{"formula": "CsMoAs2O8", "sg": "P-1, no. 2", "xc": "r²SCAN+U shifted to the HSE06 gap", "long-wavelength refractive index": 1.91, "ε∞": 3.65, "589 nm refractive index": 1.91, "static electronic birefringence": 0.072, "birefringence value (Δn) at λ = 589 nm": 0.322, "direct absorption onset at α = 1 μm⁻¹ [eV]": 1.86}
{"formula": "NaNiH3", "sg": "Pm-3m", "xc": "r2SCAN", "remark": "may be too low, without LO-TO splitting", "maximum phonon frequency [cm-1]": 1462}
{"formula": "amorphous La2Hf2O7", "case": "O vacancy, mean over sites", "xc": "r2SCAN", "remark": "the same calculation in HSE06 failed its lab check; a learned potential made the glass", "trap level Et − Ev (2+/+) [eV]": 2.98, "trap level Et − Ev (+/0) [eV]": 3.34, "trap level Et − Ev (0/−) [eV]": 3.78, "trap level Et − Ev (−/2−) [eV]": 4.02, "trap level Et − Ev (0/2−) [eV]": 3.90}
{"formula": "In2BaSi3O10", "sg": "P21/m, no. 11", "case": "at 300 K", "xc": "r2SCAN", "third- to second-order force ratio F3/F2 in percent at classical thermal displacements": 13, "100 × τ_4ph⁻¹/τ_total⁻¹ for heat-carrying modes": 7, "100 × κC/(κP + κC)": 9}
{"formula": "Ni3Ag7", "sg": "C2/m, no. 12", "xc": "PBEsol", "near-Fermi-level density of states (DOS, window half-width ≈ 0.2 eV) [states/eV per atom]": 0.671}
{"formula": "Mo4TaC", "sg": "P4/nmm, no. 129", "xc": "r2SCAN", "volume per atom [Å³/atom]": 14.2}
{"formula": "Zn2HgCs3F9", "sg": "P-3m1, no. 164", "xc": "r2SCAN", "me* (∥ ab) [m_0]": 0.49, "electron effective mass along c [m_0]": 0.58}
{"formula": "Li3VO4·8H2O", "sg": "P1, no. 1", "xc": "r²SCAN+rVV10", "remark": "without LO-TO splitting", "highest optical phonon frequency at Γ [cm-1]": 3337}
{"formula": "In2NaKAs2", "sg": "P21/m, no. 11", "case": "2 + 2 superlattice", "xc": "r2SCAN", "CBM effective mass [m_0]": 0.15}
{"formula": "Au2Pd", "sg": "C2/m, no. 12", "xc": "r2SCAN", "4d orbital population per Pd atom (occupied states)": 9.5, "Pd 4d-band center vs. EF (occupied states) [eV]": -2.03, "5d orbital population per Au atom (occupied states)": 9.7, "Au 5d-band center vs. EF (occupied states) [eV]": -4.05}
{"formula": "strontium feldspar (Al2SrSi2O8)", "case": "at 300 K", "xc": "r2SCAN", "cutoff frequency for 50% of the phonon heat transport [cm-1]": 98, "cutoff frequency for 90% of the phonon heat transport [cm-1]": 520}
{"formula": "V3Sn", "sg": "Pm-3n", "case": "at 300 K", "xc": "r2SCAN", "cutoff frequency for 50% of the phonon heat transport [cm-1]": 75, "cutoff frequency for 90% of the phonon heat transport [cm-1]": 201}
{"formula": "Al2MoTi3", "sg": "P-3m1, no. 164", "xc": "r2SCAN", "resistivity ρ at 300 K [uOhm cm]": 60.0}
{"formula": "Li2SO4", "sg": "Cmcm, no. 63", "xc": "r2SCAN", "E_f [eV/atom]": -2.01, "measured": "Li2SO4 (β, P21/c): formation enthalpy = -343.33 kcal/mol"}
{"formula": "RhCaSr3O6(11-20)", "sg": "R-3c, no. 167", "xc": "r2SCAN", "surface formation energy [J m-2]": 0.97}
{"formula": "Pd2ZrCa", "sg": "P4/mmm, no. 123", "xc": "HSE06", "polycrystalline shear modulus in the Voigt-Reuss-Hill approximation [GPa]": 32.48, "isotropic Young's modulus in the Voigt–Reuss–Hill (VRH) scheme [GPa]": 85.86, "elastic stiffness constant C11 [GPa]": 138.7, "elastic stiffness constant C12 [GPa]": 69.92, "elastic stiffness constant C13 [GPa]": 45.42, "elastic stiffness constant C33 [GPa]": 128.4}
{"formula": "InAgLaCa", "sg": "F-43m, no. 216", "xc": "r2SCAN", "5s orbital population per In atom (occupied states)": 1.4, "In 5s-band center vs. EF (occupied states) [eV]": -5.30, "5p orbital population per In atom (occupied states)": 2.7, "In 5p-band center vs. EF (occupied states) [eV]": -1.19}
{"formula": "Ir3ZnSr4O12", "sg": "P-1, no. 2", "xc": "r2SCAN", "magnetization M [μB/atom]": 0.25}
{"formula": "ilmenite SnTiO3", "xc": "r²SCAN+rVV10", "Vzz at the Ti nucleus [×10²¹ V/m²]": 1.20, "asymmetry parameter of the electric field gradient at Ti": 0.00, "Ti quadrupolar coupling constant CQ (absolute value) [MHz]": 7.16, "maximum titanium nuclear quadrupole resonance (NQR) frequency [MHz]": 1.53, "Vzz at the Sn nucleus [×10²¹ V/m²]": -20.7, "asymmetry parameter of the electric field gradient at Sn": 0.00}
{"formula": "ordered NbW0.25Mo0.75", "sg": "P4/mmm, no. 123", "case": "Cr on the Mo site (site 1 of 2), 1 in 12", "xc": "r²SCAN+rVV10", "ΔE_sub [eV]": 0.79}
{"formula": "V2Ga4O9", "sg": "P-3c1, no. 165", "case": "at 600 K", "xc": "r²SCAN+U", "third- to second-order force ratio F3/F2 in percent at classical thermal displacements": 21, "100 × τ_4ph⁻¹/τ_total⁻¹ for heat-carrying modes": 9, "100 × κC/(κP + κC)": 37}
{"formula": "Mg4Sc5", "sg": "P63/mcm, no. 193", "xc": "r2SCAN", "color coordinate L*": 78, "color coordinate a*": -2, "b*": 6, "C* value in CIELAB color space": 6}
{"formula": "LaY2Ni", "sg": "Cmcm", "xc": "r2SCAN", "magnetic moment on the lanthanum atom [μ_B]": 0.09, "magnetic moment on the yttrium atom [μ_B]": 0.11, "magnetic moment on the nickel atom [μ_B]": 0.04}
{"formula": "PbS", "sg": "P63/mmc, no. 194", "xc": "r²SCAN+rVV10", "CBM effective mass [m_0]": 0.21, "measured": "PbS (halite, Fm-3m): electron mass = 0.16 m_e (density-of-states)"}